DFT results

Na2LiUCl6 in No. 146 | r2SCAN+U | magnetic moment per formula unit 3.0 μB
Sc3InS6 in No. 15 | r2SCAN | magnetic moment 0.00 μB per formula unit
ScRe4Si2 in No. 65 | r2SCAN | total magnetic moment 0.00 μB/formula unit
BaCd2PbBi in No. 63 | r2SCAN | total magnetic moment 0.00 μB per formula unit
KVTe2 in P-3m1 | PBE | magnetic moment 2.0 μB/formula unit
skutterudite FeAs3 | r2SCAN | total spin moment 0.00 μB/formula unit
MnCoGa in No. 107 | r2SCAN | total magnetic moment 5.00 μB/formula unit
Cu2VO3(AsO4) in No. 2 | r2SCAN+U+rVV10 | net magnetic moment 0.00 μB per formula unit